Within r²SCAN+rVV10, NH2TeF5 in #4 is found to have a unit-cell volume of 211.0 Å³ and a number of atoms in the cell of 18.